Computed values

formula  space group  functional  result
Re10OsC3N2  P-6m2  DFT (r2SCAN)  shear modulus 249 GPa; Young's modulus (Y) 625 GPa
CrMnB2  Amm2  DFT (r2SCAN)  shear modulus 214 GPa; Young's modulus (Y) 503 GPa
CaPdZn  Pnma  DFT (r2SCAN)  shear modulus 25 GPa; Young's modulus (Y) 67 GPa
CaMn2C2  Fddd  DFT (r2SCAN)  shear modulus 67.2 GPa; Young's modulus (Y) 171 GPa; Poisson's ratio σ 0.27; theoretical density 4.76 g/cm3; incompressibility K 123 GPa; universal anisotropy factor AU 0.32